{"formula": "orthorhombic VWMo", "sg": "Fmm2, orthorhombic", "xc": "DFT-r2SCAN", "unit-cell volume [Å³]": 179.2, "number of formula units Z": 4}
{"formula": "RbBe4As3", "sg": "C2/m", "xc": "DFT-PBEsol", "conventional cell volume (16 atoms) [Å³]": 282.8}
{"formula": "tetragonal RbNaH₂Cl₄", "sg": "I422, tetragonal", "xc": "DFT-PBEsol", "unit cell volume [Å³]": 364.8, "number of formula units Z": 2}
{"formula": "trigonal SnSi₄C₅", "sg": "P3m1, trigonal", "xc": "GFN1-xTB (tight binding)", "conventional cell volume [Å³]": 116.5, "number of formula units Z": 1}
{"formula": "orthorhombic AcMg₂NbN₄", "sg": "Pmn2₁, orthorhombic", "xc": "DFT-r2SCAN", "volume of the unit cell (Z = 2) [Å³]": 246.9, "volume per atom [Å³]": 15.43}
{"formula": "Ba2LaTaO6", "sg": "P21/c", "xc": "MACE-MPA-0 (machine-learned potential)", "volume of the unit cell (20 atoms) [Å³]": 332.2}
{"formula": "trigonal Nb₃MoC₂N₂", "sg": "P3m1, trigonal", "xc": "DFT-r2SCAN", "volume of the unit cell (Z = 1) [Å³]": 85.58}
{"formula": "rhombohedral CsIBr₆", "sg": "R3̄m, rhombohedral", "xc": "DFT-PBEsol", "unit-cell volume (hexagonal axes, 24 atoms) [Å³]": 860.6}
{"formula": "hexagonal Ge₃As₄", "sg": "P6₃, hexagonal", "xc": "DFT-r2SCAN", "volume of the unit cell [Å³]": 374.7, "number of atoms in the cell": 14}
{"formula": "orthorhombic Rb₂USe₃S", "sg": "Immm, orthorhombic", "xc": "r2SCAN+rVV10", "unit cell volume [Å³]": 471.4, "number of atoms in the cell": 14}
{"formula": "orthorhombic BaSn", "sg": "Cmcm, orthorhombic", "xc": "DFT-PBEsol", "volume of the unit cell (8 atoms) [Å³]": 304.5, "volume per atom [Å³]": 38.06}
{"formula": "rhombohedral In₅Ga₂P₃As₄", "sg": "R3m, rhombohedral", "xc": "PET-MAD-S 1.6 (machine-learned potential)", "unit cell volume (hexagonal axes) [Å³]": 1078, "number of atoms in the cell": 42}